1. Ag2HgRhF8 in P2/m: r²SCAN ΔEf -1.55 eV per atom
2. Ac3Cu2Si4 in C2/m: r²SCAN ΔEf -0.68 eV per atom
3. LiSm2IrO6 in P21/c: r²SCAN ΔEf -2.57 eV per atom
4. Ag4Hg5Al in P4/mmm: MACE-MPA-0 (machine-learned potential) ΔEf 0.09 eV per atom
5. double perovskite Sr2CuIrO6: r²SCAN ΔEf -1.82 eV per atom
6. Sr6PtSb2 in P-62m: r2SCAN+rVV10 ΔEf -0.88 eV per atom
7. Fe2Ga3Ge in Fd-3m: r²SCAN ΔEf 0.10 eV per atom
8. LaCuZn2Ge in Imm2: PET-OMat-S (machine-learned potential) ΔEf -0.45 eV per atom